- Ti$_6$Ga$_2$C (P4/mmm): DFT-r2SCAN plasma energy ħω_p 2.67 eV, rms band velocity at the Fermi level 2.45 ×10⁵ m/s, bulk resistivity × electron mean free path 17.6 ×10⁻¹⁶ Ω m²
- Ba2MgGa4Sn3 (P-4m2): DFT-r2SCAN plasma energy ħω_p 4.21 eV, rms band velocity at the Fermi level 7.66 ×10⁵ m/s, bulk resistivity × electron mean free path 23.1 ×10⁻¹⁶ Ω m², ħω_p,min 1.18 eV, max. plasma freq. 5.09 eV, best-axis ρλ 16.0 ×10⁻¹⁶ Ω m²
- Sc$_6$PtAu$_5$ (Immm): DFT-r2SCAN plasma energy ħω_p 4.96 eV, rms band velocity at the Fermi level 5.55 ×10⁵ m/s, bulk resistivity × electron mean free path 11.7 ×10⁻¹⁶ Ω m², ħω_p,min 4.63 eV, max. plasma freq. 5.34 eV, best-axis ρλ 10.2 ×10⁻¹⁶ Ω m²
- Ba$_2$CaTe$_2$ (P4/mbm): r2SCAN+rVV10 plasma energy ħω_p 0.63 eV, rms band velocity at the Fermi level 2.19 ×10⁵ m/s, bulk resistivity × electron mean free path 291 ×10⁻¹⁶ Ω m², ħω_p,min 0.54 eV, max. plasma freq. 0.67 eV, best-axis ρλ 254 ×10⁻¹⁶ Ω m²
- Ti$_2$MoRu (P4/mmm): DFT-r2SCAN plasma energy ħω_p 6.84 eV, rms band velocity at the Fermi level 5.60 ×10⁵ m/s, bulk resistivity × electron mean free path 6.27 ×10⁻¹⁶ Ω m², ħω_p,min 6.54 eV, max. plasma freq. 7.40 eV, best-axis ρλ 5.55 ×10⁻¹⁶ Ω m²
- LaCu$_2$Al$_4$Si (Pmm2): DFT-r2SCAN plasma energy ħω_p 4.10 eV, rms band velocity at the Fermi level 7.49 ×10⁵ m/s, bulk resistivity × electron mean free path 24.7 ×10⁻¹⁶ Ω m², ħω_p,min 1.97 eV, max. plasma freq. 5.20 eV, best-axis ρλ 16.2 ×10⁻¹⁶ Ω m²
- BaCu$_2$GaAl$_2$ (Cmcm): DFT-r2SCAN plasma energy ħω_p 3.13 eV, rms band velocity at the Fermi level 5.99 ×10⁵ m/s, bulk resistivity × electron mean free path 31.0 ×10⁻¹⁶ Ω m², ħω_p,min 1.87 eV, max. plasma freq. 3.71 eV, best-axis ρλ 22.6 ×10⁻¹⁶ Ω m²
- Ba3PdZn3 (C2/m): DFT-r2SCAN plasma energy ħω_p 2.30 eV, rms band velocity at the Fermi level 3.15 ×10⁵ m/s, bulk resistivity × electron mean free path 31.9 ×10⁻¹⁶ Ω m², ħω_p,min 1.89 eV, max. plasma freq. 2.77 eV, best-axis ρλ 23.1 ×10⁻¹⁶ Ω m²
- Ru$_2$FeSn (Fm$\bar{3}$m): DFT-r2SCAN plasma energy ħω_p 4.82 eV, rms band velocity at the Fermi level 5.27 ×10⁵ m/s, bulk resistivity × electron mean free path 12.9 ×10⁻¹⁶ Ω m², degree of transport spin polarisation 63 %
- Zr$_6$MnBi$_2$ (P$\bar{6}$2m): DFT-r2SCAN plasma energy ħω_p 1.96 eV, rms band velocity at the Fermi level 2.50 ×10⁵ m/s, bulk resistivity × electron mean free path 34.6 ×10⁻¹⁶ Ω m², ħω_p,min 1.03 eV, max. plasma freq. 3.06 eV, best-axis ρλ 14.5 ×10⁻¹⁶ Ω m²
- Sc$_6$Bi$_2$Sb$_3$Te (C2/m): r2SCAN+rVV10 plasma energy ħω_p 3.07 eV, rms band velocity at the Fermi level 6.12 ×10⁵ m/s, bulk resistivity × electron mean free path 32.5 ×10⁻¹⁶ Ω m², ħω_p,min 2.95 eV, max. plasma freq. 3.16 eV, best-axis ρλ 30.5 ×10⁻¹⁶ Ω m²
- Ti$_4$CuZnN$_2$ (P$\bar{6}$m2): DFT-r2SCAN plasma energy ħω_p 3.24 eV, rms band velocity at the Fermi level 3.29 ×10⁵ m/s, bulk resistivity × electron mean free path 16.3 ×10⁻¹⁶ Ω m², ħω_p,min 1.86 eV, max. plasma freq. 3.74 eV, best-axis ρλ 12.5 ×10⁻¹⁶ Ω m²
- Ca$_3$Mg$_4$Ga$_4$ (Immm): DFT-r2SCAN plasma energy ħω_p 3.86 eV, rms band velocity at the Fermi level 4.82 ×10⁵ m/s, bulk resistivity × electron mean free path 17.1 ×10⁻¹⁶ Ω m², ħω_p,min 3.41 eV, max. plasma freq. 4.22 eV, best-axis ρλ 14.0 ×10⁻¹⁶ Ω m²
- Ir$_5$CuGa$_6$ (P2/m): DFT-r2SCAN plasma energy ħω_p 4.73 eV, rms band velocity at the Fermi level 6.93 ×10⁵ m/s, bulk resistivity × electron mean free path 16.3 ×10⁻¹⁶ Ω m², ħω_p,min 3.65 eV, max. plasma freq. 6.20 eV, best-axis ρλ 10.1 ×10⁻¹⁶ Ω m²
- Ta$_2$CuAu (Pmm2): DFT-r2SCAN plasma energy ħω_p 4.28 eV, rms band velocity at the Fermi level 5.02 ×10⁵ m/s, bulk resistivity × electron mean free path 14.3 ×10⁻¹⁶ Ω m², ħω_p,min 3.46 eV, max. plasma freq. 4.86 eV, best-axis ρλ 10.6 ×10⁻¹⁶ Ω m²
- La$_5$Co$_2$Te (I4/mcm): DFT-r2SCAN plasma energy ħω_p 2.07 eV, rms band velocity at the Fermi level 2.31 ×10⁵ m/s, bulk resistivity × electron mean free path 30.9 ×10⁻¹⁶ Ω m², ħω_p,min 1.50 eV, max. plasma freq. 2.30 eV, best-axis ρλ 26.5 ×10⁻¹⁶ Ω m²